{"compound": "BaSmCuSe2S", "space_group": "Cmcm, orthorhombic", "method": "r²SCAN+rVV10 shifted to the HSE06 gap", "remark": "4f levels left out", "calculated onset above band gap [eV]": 0.72, "onset of direct absorption at 10 per μm [eV]": 3.50, "direct absorption at 589 nm [per μm]": 0.00, "efficiency of an ideal solar cell 0.5 μm thick by direct absorption [%]": 9.1}
{"compound": "Sc5P2S4", "space_group": "C2/m, monoclinic", "system": "spin-orbit: if heavy", "method": "phonons alone in r²SCAN, at 300 K", "phonon-limited resistivity at 300 K [μΩ cm]": 26.39, "mean free path of electrons at 300 K in r2SCAN, with any correction for spin-orbit coupling [nm]": 12.5}
{"compound": "TaMn2", "space_group": "Fd-3m, cubic", "method": "r²SCAN", "states at the Fermi level per eV per atom of its element (Ta 5d)": 0.77, "states at the Fermi level per eV per atom of its element (Mn 3d)": 0.77}
{"compound": "Pu3Au4Zn2", "space_group": "C2/m, monoclinic", "method": "r²SCAN", "mean Bader basin volume (Pu) [Å³]": 21.0, "mean Bader basin volume (Au) [Å³]": 24.9, "mean Bader basin volume (Zn) [Å³]": 15.5}
{"compound": "CaMg14TiO16", "space_group": "Pmmm", "method": "r²SCAN+U", "electron mass (along b) [m_e]": 0.36, "electron mass (along a) [m_e]": 0.37, "electron mass (along c) [m_e]": 0.38}
{"compound": "Cd4STe3", "space_group": "Amm2", "method": "Stillinger-Weber (force field)", "volume [Å³ per atom]": 31.5}
{"compound": "cubic HfN(100) on top of tetragonal FeF2(001)", "method": "r²SCAN+rVV10 with HSE06 band edges", "remark": "this method failed a lab check: a barrier's change between two metals on one substrate", "electron barrier [eV]": 1.78, "hole barrier [eV]": 1.93}
{"compound": "MgZrZnIn", "space_group": "Pmmm, orthorhombic", "method": "r²SCAN", "remark": "metallic, and in good metals electrons carry most of the heat", "bulk over shear modulus": 1.45, "longitudinal sound speed [km/s]": 5.07, "transverse sound speed [km/s]": 3.03, "mean sound speed [km/s]": 3.36, "Debye temperature [K]": 371, "minimum lattice thermal conductivity [W/(m K)]": 0.85}